Computed values

Crystal  Space group  Case  Theory  Sommerfeld constant [mJ/(mol K²)]  measured
Cu4Ni  -  (110)-oriented film, about 8 Å thick ({210} on the underlying cubic axes), with Ir for the outermost Cu  PBEsol+DMFT  23.270  -
AlRh  I4_1/amd, tetragonal  on the lattice of AlCu  PBEsol+DMFT  3.852  -
Hf8FeCoZn2  I4/mmm  -  PBEsol+DMFT  32.96  -
BCo2Ni  I-4, tetragonal  (1 0 0) facet, 8.4 Å film  PBEsol+DMFT  64.60  -
PRhY  I4_1md, tetragonal  -  PBEsol+DMFT  3.276  -
Ru7V  Fm-3m, cubic  on the lattice of VNi7  PBEsol+DMFT  14.280  -
NiPt3  Pmmm, orthorhombic  -  PBEsol+DMFT  22.280  -
HfVMo2N4  P3m1  +1% biaxial strain in the (0001) plane  PBEsol+DMFT  16.896  -
C14 Be2Mo  P63/mmc  -  PBEsol+DMFT  2.568  -
LiNi5P  P4/mmm, tetragonal  +3% uniaxial strain along [110]  PBEsol+DMFT  30.359  -
Cr3N  P6322  -  PBEsol+DMFT  12.116  -
A15 Nb3Sn  Pm-3n  -  PBEsol+DMFT  22.672  Sommerfeld coefficient = 54 mJ/(mol K²) (0 K, sintered powder, in 52 kG field)
Mo2O8TaW  P2/m, monoclinic  +2.25% shear strain between [100] and [001]  PBEsol+DMFT  20.72  -
C2NTi8  C2/m, monoclinic  (0 0 1) facet, 4.5 Å film  PBEsol+DMFT  51.31  -
Zr2TiHfN4  P3m1  -  PBEsol+DMFT  6.392  -
CaFe2Si2  I4/mmm, tetragonal  -3% uniaxial strain along [001], other dimensions held  PBEsol+DMFT  15.355  -
Al3CuFe2  P4/mmm, tetragonal  (1 1 0) facet, 6.1 Å film  PBEsol+DMFT  72.36  -
Ca2Ni9Sr  R-3m, rhombohedral  -  PBEsol+DMFT  70.85  -
S7Sn3TeV  P3m1, trigonal  on the lattice of Sn3ZrS7Te  PBEsol+DMFT  63.10  -
B19 AuTi  Pmma, orthorhombic  -2% biaxial strain in the (100) plane  PBEsol+DMFT  14.240  -
Co3Ni  P-6m2, hexagonal  at 4 GPa  PBEsol+DMFT  51.36  -
ClNiO3Sr2  P4/nmm, tetragonal  -  PBEsol+DMFT  35.245  -
zinc-blende iron mononitride (FeN)  -  -  PBEsol+DMFT  4.748  -
Co3Pt3TiW  P-4m2, tetragonal  -  PBEsol+DMFT  56.088  -